1. Fe2CrCSn (No. 123): HSE06 hybrid DFT (remark: another spin order may be lower) total spin moment 6.90 μB per formula unit
2. Sr3Cu2Fe2O5S2 (No. 139): r2SCAN meta-GGA (remark: other calculations of this phase find no net moment) total spin moment 9.43 μB per formula unit